Computed values

Compound, Symmetry, System, Method, Result
Rh5Hf, "Cmmm, no. 65", (001) plane strained biaxially by -1%, DFT-r2SCAN, a-axis length 3.830 Å; unit-cell edge length b 11.62 Å; lattice constant c 3.908 Å; volumetric mass density 13.23 g/cm^3; mean nearest-neighbour (NN) spacing 2.695 Å; shortest Hf–neighbor distance in the first coordination shell 2.733 Å
Ni2SiO4 (nickel(II) orthosilicate), "Fd-3m, no. 227", "Na substituting for Ni (Na_Ni), substituted fraction x = 1/16", DFT-r2SCAN, a-axis length 8.048 Å; mean dopant–neighbour distance over the 6 closest atoms 2.183 Å; ΔV_atom/V_atom 0.229 %
WSSe, "P-3m1, no. 164", -, r2SCAN+D3(BJ), a-axis length 3.233 Å; lattice constant c 12.74 Å; volumetric mass density 8.491 g/cm^3; mean nearest-neighbour (NN) spacing 2.449 Å; shortest W–neighbor distance in the first coordination shell 2.412 Å; longest center-to-vertex distance in the W coordination polyhedron 2.524 Å
Pt2Sn2S7Te, "Cm, no. 8", -, DFT-HSE06, a-axis length 12.47 Å; unit-cell edge length b 7.309 Å; lattice constant c 7.371 Å